Au$_3$AgBi$_2$In$_2$ intermetallic (Pmmm) by GGA-PBEsol => unit cell volume (Z = 1) 173.1 Å³
ErLa$_4$V$_5$ intermetallic (P4/mmm) by GGA-PBE => unit cell volume 253.2 Å³, number of formula units Z 1, volume per atom 25.32 Å³
silver copper aluminum telluride Ag$_2$CuAlTe$_4$ (I-4) by r2SCAN+rVV10 => conventional cell volume 460.2 Å³, number of formula units Z 2
HfTi$_4$Zn intermetallic (P4/mmm) by r²SCAN => cell volume V (6 atoms) 105.3 Å³
Sc$_3$Zn$_4$ intermetallic (I4/mmm) by GGA-PBEsol => unit-cell volume (14 atoms) 244.4 Å³, volume per atom 17.46 Å³
Au2InBS4 (I-4) by GGA-PBEsol => cell volume V 309.5 Å³, number of atoms in the cell 16, volume per atom 19.34 Å³
zirconium vanadium gold nitride Zr$_2$VAuN (P4/mmm) by MACE-MPA-0 (machine-learned potential) => conventional cell volume 79.15 Å³, number of atoms in the cell 5, volume per atom 15.83 Å³
indium gallium aluminum nitride In$_2$GaAl$_2$N$_5$ (I-4m2) by GGA-PBEsol => unit cell volume 249.9 Å³, number of atoms in the cell 20
Ni$_{15}$Al$_4$Sn intermetallic (P4/mmm) by r²SCAN => unit cell volume 225.8 Å³, number of atoms in the cell 20, volume per atom 11.29 Å³
CdIn4P4Se (R3m) by r2SCAN+rVV10 => volume of the unit cell (hexagonal axes, Z = 3) 780.9 Å³, volume per atom 26.03 Å³
MgMnGe (P4/nmm) by r²SCAN => conventional cell volume 105.2 Å³, number of formula units Z 2
BP (Fmm2) by GFN1-xTB (tight binding) => unit-cell volume 128.4 Å³, number of formula units Z 4